DFT results

r2SCAN+rVV10 with HSE06 band edges gives Mg_Sc in rhombohedral Sb3ScTe6 (space group No. 166) a transition level above valence band (0/-1) of 0.00 eV and a transition level below conduction band (0/-1) of 0.98 eV.
r2SCAN+U gives AcFePtO6 (space group P312) an energy above hull of 108 meV/atom, a density of 7.81 g/cm³ and a formation energy with spin-orbit coupling of -1.774 eV/atom.
DFT (r2SCAN) gives monoclinic FeIr5 (space group No. 8) a largest spin moment within a sphere of 3.25 μB.
DFT (r2SCAN) gives tetragonal AlLaO(101) surface (space group No. 129) a surface energy of 0.28 J/m2.
PBEsol+DMFT predicts that a (110) film of Pt3Cu (about 10 Å thick ({100} on the underlying cubic axes), with Ti for the outermost Pt) has a largest lasting moment of a d shell in the paramagnet of 0.664 μB, a largest instantaneous moment of a d shell of 1.705 μB and a mass enhancement of the quasiparticles of 1.402.
DFT (r2SCAN) gives monoclinic CdO6SrTi2 (space group No. 15) an energy above hull of 89 meV/atom, a cohesive energy of 5.84 eV/atom and a density of 4.27 g/cm³.
MACE-MPA-0 (machine-learned potential) predicts that tetragonal Ag2Ca4IrN2Rh (space group No. 139) has a volume of 19.5 Å³/atom.
DFT (r2SCAN) predicts that tetragonal Ir2MnRu (space group No. 123) has a sizes of spin moments (with spin-orbit coupling, Mn) of 3.28 μB and a sizes of spin moments (with spin-orbit coupling, Ru) of 0.66 μB.
HISS predicts that trigonal AsB6P2Sb3 (space group No. 156) (-2.4% (10-10) biaxial strain) has a volume of 14.2 Å³/atom.
r2SCAN+U+rVV10 gives YBiCoO6 (space group P-1) a formation energy of -1.77 eV/atom.
DFT (r2SCAN) gives MgRuSb (space group P4/nmm) a field gradient Vzz (Mg) of -0.54 ×10²¹ V/m², a field gradient's asymmetry (Mg) of 0.00, a quadrupole coupling size (Mg) of 2.61 MHz, a highest NQR line (Mg) of 0.784 MHz, a field gradient Vzz (Ru) of 0.79 ×10²¹ V/m² and a field gradient's asymmetry (Ru) of 0.00.
r2SCAN+rVV10 gives triclinic C12H10O2 (space group No. 2) a formation energy of -0.16 eV/atom.
hybrid DFT (HSE06) predicts that electrons in Ho2O2(SO4) (space group C2/c) has a Seebeck coefficient at 600 K (doping 1e+18 per cm³) of -604 μV/K, a Seebeck coefficient at 600 K (doping 1e+19 per cm³) of -407 μV/K, a Seebeck coefficient at 600 K (doping 1e+20 per cm³) of -218 μV/K and a Seebeck coefficient at 600 K (doping 1e+21 per cm³) of -68 μV/K.
DFT (r2SCAN) predicts that tetragonal As4La2NiRh3 (space group No. 115) has a mean Bader basin volume (La) of 20.8 Å³, a mean Bader basin volume (Ni) of 14.0 Å³, a mean Bader basin volume (Rh) of 18.3 Å³ and a mean Bader basin volume (As) of 18.3 Å³.
DFT (r2SCAN) predicts that monoclinic Al3Pt2Sr4 (space group No. 12) has an interband ε2 (0.5 eV) of 64, an interband ε2 (0.75 eV) of 45, an interband ε2 (1 eV) of 33, an interband ε2 (1.25 eV) of 22, an interband ε2 (1.5 eV) of 18 and an interband ε2 (2 eV) of 11.
DFT (r2SCAN) gives orthorhombic AlO4ScZn (space group No. 74) an electron mass (along b) of 0.35 m_e, an electron mass (along c) of 0.42 m_e and an electron mass (along a) of 0.46 m_e.
r2SCAN+rVV10 predicts that amorphous 57.8ZnO–15.6Ga2O3–19.7SiO2–6.9GeO2 (mol%) (remark: a learned potential made the glass) has a Cahill-Pohl minimum thermal conductivity at 300 K of 0.99 W/(m K), a Cahill-Pohl minimum thermal conductivity at high temperature of 1.1 W/(m K), a longitudinal speed of sound of 5.28 km/s and a transverse speed of sound of 2.69 km/s.
BLYP predicts that double perovskite InO6ReSr2(010) surface (8.6 Å thick film) has a surface electron affinity of 3.20 eV.
DFT (r2SCAN) gives BaSrInNbO6 (space group F-43m) an electron effective mass of 2.70 m_e.
r2SCAN+rVV10 predicts that Sn2SF2 (space group C2/m) has a gap slope with pressure of -178 meV/GPa, a calculated gap slope with log volume of 3.96 eV, a calculated least direct gap slope with log volume of 3.17 eV and a hydrostatic bulk modulus of 22.3 GPa.
MACE-MPA-0 (machine-learned potential) gives monoclinic Au2CdGeSe3Te (space group No. 8) a formation energy of -0.20 eV/atom.
r2SCAN+rVV10 gives In (101) (I4/mmm) on YScO3 (001) (Pnma) (remark: this method failed a lab check: work of separation) a work of separation of 0.90 J/m².
r2SCAN+rVV10 predicts that monoclinic Ba12FeS20Si3 (space group No. 6) (at a temperature of 600 K) has a lattice thermal conductivity of 0.62 W/(m K), an isotopically pure lattice thermal conductivity of 0.62 W/(m K), a lattice thermal conductivity in 100 nm grains of 0.54 W/(m K), a lattice thermal diffusivity of 0.41 mm²/s, an isochoric heat capacity of 1.51 MJ/(m³ K) and a heat capacity weighted anharmonic linewidth percent of frequency of 6.6.
DFT (r2SCAN) gives RaN2 (space group C2/c) a rms displacement at 298 K (Ra, a) of 0.095 Å, a rms displacement at 298 K (Ra, b) of 0.093 Å, a rms displacement at 298 K (Ra, c) of 0.105 Å, a rms displacement at 298 K (N, a) of 0.109 Å, a rms displacement at 298 K (N, b) of 0.106 Å and a rms displacement at 298 K (N, c) of 0.117 Å.